Computed values

r2SCAN run on monoclinic La4SSeTe2 (space group P2/m), chlorine atom occupying a selenium lattice site (Cl_{Se}), 1 of 4 replaced finished: unit-cell parameter a = 7.609 Å, lattice parameter b = 4.376 Å, cell parameter along the c axis = 7.712 Å, avg. dopant–NN distance (6 neighbors) = 3.017 Å, ΔV/V (per-atom volumes) = -0.690 %
HSE06 run on cubic indium oxide, complex of a tin atom occupying an indium lattice site and a titanium atom occupying an indium lattice site (Sn_{In}–Ti_{In}) finished: binding energy Eb ((Sn_{In}-Ti_{In}) (q = +2) from Sn_{In} (q = +1) + Ti_{In} (q = +1), energy cost of separating the pair) = -0.34 eV